First-principles data

DFT (r2SCAN) run on PdAg2Zn3 in P4/mmm finished: permittivity at 633 nm (ε1) = -16, permittivity at 633 nm (ε2) = 2.8
DFT (r2SCAN) run on Ti4ZnPN2 in P-6m2 finished: permittivity at 633 nm (ε1) = 2.9, permittivity at 633 nm (ε2) = 19
DFT (r2SCAN) run on ZrCrAl6 in P4/mmm finished: permittivity at 633 nm (ε1) = 9.3, permittivity at 633 nm (ε2) = 24
DFT (r2SCAN) run on ZrTiAuIn in P4mm finished: permittivity at 633 nm (ε1) = 0.51, permittivity at 633 nm (ε2) = 15
DFT (r2SCAN) run on NbV2In in P4/mmm finished: permittivity at 633 nm (ε1) = 13, permittivity at 633 nm (ε2) = 25
DFT (r2SCAN) run on Sr2Ga7Ge in P-4m2 finished: permittivity at 633 nm (ε1) = 2.2, permittivity at 633 nm (ε2) = 25
r2SCAN+rVV10 run on Sr2PtAs2 in C2/m finished: permittivity at 633 nm (ε1) = 6.0, permittivity at 633 nm (ε2) = 10
DFT (r2SCAN) run on CaSc2Zn6 in P6/mmm finished: permittivity at 633 nm (ε1) = -7.2, permittivity at 633 nm (ε2) = 11
DFT (r2SCAN) run on Mg2Ag5Sn2 in Amm2 finished: permittivity at 633 nm (ε1) = -17, permittivity at 633 nm (ε2) = 24
DFT (r2SCAN) run on LaNiCu11 in C2/m finished: permittivity at 633 nm (ε1) = -10, permittivity at 633 nm (ε2) = 18
DFT (r2SCAN) run on Zr2Ag3 in P4/nmm finished: permittivity at 633 nm (ε1) = -0.25, permittivity at 633 nm (ε2) = 22
DFT (r2SCAN) run on LaCoCuAl5 in Imm2 finished: permittivity at 633 nm (ε1) = 5.4, permittivity at 633 nm (ε2) = 24
DFT (r2SCAN) run on Y2ZnAl in Fm-3m finished: permittivity at 633 nm (ε1) = 4.3, permittivity at 633 nm (ε2) = 25
DFT (r2SCAN) run on Heusler Ni2MnSn in Fm-3m finished: permittivity at 633 nm (ε1) = 0.74, permittivity at 633 nm (ε2) = 14
DFT (r2SCAN) run on Rh3S4 in Fd-3m finished: permittivity at 633 nm (ε1) = 7.6, permittivity at 633 nm (ε2) = 15
DFT (r2SCAN) run on YNi4Cu in P-6m2 finished: permittivity at 633 nm (ε1) = -8.4, permittivity at 633 nm (ε2) = 23